First-principles data

1. c-BN: LDA unit cell volume 46.00 Å³, number of atoms in the cell 8
2. LaCd3Al2 (space group P6/mmm): LDA conventional cell volume (Z = 1) 127.0 Å³
3. Ga2SeTe2 (space group R-3m, No. 166): PBE+D3(BJ) unit-cell volume (hexagonal axes, Z = 3) 363.8 Å³, volume per atom 24.25 Å³
4. UO2Cl2 (space group I4/mmm, No. 139): r²SCAN+rVV10 cell volume V (10 atoms) 241.9 Å³
5. GeO2 (space group P-3m1, No. 164): r²SCAN+U+rVV10 volume of the conventional unit cell 32.31 Å³, number of atoms in the cell 3
6. ScZr3Pd4Pt8 (space group I4/mmm, No. 139): r2SCAN conventional cell volume (Z = 2) 515.2 Å³, volume per atom 16.10 Å³
7. Sc7IrMo12O48 (space group P1, No. 1): r2SCAN unit-cell volume (Z = 1) 1221 Å³
8. Be7C2N2 (space group Fd-3m, No. 227): HSE06 conventional cell volume 585.2 Å³, number of atoms in the cell 88
9. CoNiAs (space group P-62m, No. 189): PBEsol unit cell volume (Z = 3) 105.4 Å³
10. VB2 (space group P63/mmc, No. 194): PBE conventional cell volume (12 atoms) 100.8 Å³, volume per atom 8.399 Å³
11. Ru2NiAl3 (space group P4/mmm, No. 123): LDA cell volume V (Z = 1) 74.83 Å³
12. SrMg2TeO6 (space group R-3, No. 148): PET-OMat-S+D3(BJ) (machine-learned potential) cell volume V (hexagonal axes, Z = 3) 385.2 Å³